[r2SCAN+rVV10] orthorhombic Sr2MnAlTe5 [Cmc2_1, orthorhombic]: density of states at the Fermi energy = 0.21 per eV per atom
[DFT (r2SCAN)] tetragonal Ba2Ag3AlGe4 [P-4m2, tetragonal]: density of states at the Fermi energy = 0.37 per eV per atom
[DFT (r2SCAN)] tetragonal Sr2Pd3PtZn4 [P-4m2, tetragonal]: density of states at the Fermi energy = 0.25 per eV per atom
[DFT (r2SCAN)] monoclinic Ba6Au3Ge [P2_1/m, monoclinic]: density of states at the Fermi energy = 0.66 per eV per atom
[DFT (r2SCAN)] hexagonal Sc4GaGeC2 [P-6m2, hexagonal]: density of states at the Fermi energy = 0.23 per eV per atom
[DFT (r2SCAN)] BaNi5InP2 [P4/mmm]: density of states at the Fermi energy = 0.59 per eV per atom
[DFT (r2SCAN)] monoclinic Ba3Ag2N [C2/c, monoclinic]: density of states at the Fermi energy = 0.45 per eV per atom
[r2SCAN+U] cubic Pu3Br3Cl4 [I-43d, cubic]: density of states at the Fermi energy = 1.21 per eV per atom
[DFT (r2SCAN)] Y6Al2N [Fm-3m]: density of states at the Fermi energy = 0.84 per eV per atom
[DFT (r2SCAN)] cubic VAl10 [Fd-3m, cubic]: density of states at the Fermi energy = 0.40 per eV per atom
[DFT (r2SCAN)] Ca4Ir3 [C2/c]: density of states at the Fermi energy = 0.50 per eV per atom
[DFT (r2SCAN)] tetragonal La2Ir3AuGe4 [P-4m2, tetragonal]: density of states at the Fermi energy = 0.48 per eV per atom
[DFT (r2SCAN)] tetragonal La2YSnC [P4/mmm, tetragonal]: density of states at the Fermi energy = 0.49 per eV per atom
[DFT (r2SCAN)] orthorhombic Cu2Ag3Au2 [Cmmm, orthorhombic]: density of states at the Fermi energy = 0.27 per eV per atom
[DFT (r2SCAN)] orthorhombic CaPdGe2 [Immm, orthorhombic]: density of states at the Fermi energy = 0.34 per eV per atom
[DFT (r2SCAN)] monoclinic Y2Ni2Al [C2/c, monoclinic]: density of states at the Fermi energy = 0.76 per eV per atom
[DFT (r2SCAN)] tetragonal Sc2CoCuC [P4/mmm, tetragonal]: density of states at the Fermi energy = 0.30 per eV per atom
[DFT (r2SCAN)] rhombohedral CaC6 [R-3m, rhombohedral]: density of states at the Fermi energy = 0.20 per eV per atom
[DFT (r2SCAN)] hexagonal Hf5ZrAl3 [P6_3/mcm, hexagonal]: density of states at the Fermi energy = 0.79 per eV per atom
[DFT (r2SCAN)] Zr3SnP [Cmcm]: density of states at the Fermi energy = 0.60 per eV per atom
[DFT (r2SCAN)] orthorhombic MgZr3C [Cmcm, orthorhombic]: density of states at the Fermi energy = 0.74 per eV per atom
[DFT (r2SCAN)] rhombohedral CrSbS2 [R-3m, rhombohedral]: density of states at the Fermi energy = 0.15 per eV per atom
[DFT (r2SCAN)] orthorhombic PaU2S6 [Immm, orthorhombic]: density of states at the Fermi energy = 0.32 per eV per atom
[DFT (r2SCAN)] Y4InGe3 [Pmm2]: density of states at the Fermi energy = 0.52 per eV per atom